Simulation summary

Q: What does r²SCAN with HSE06 band edges give for Nb9O21(PO4) (I-4) (remark: only lower bounds; By its imaginary polar vibration the perfect crystal would distort at 0 K, and these numbers are for the undistorted form)?
A: The n type limit below conduction band is -0.55 eV.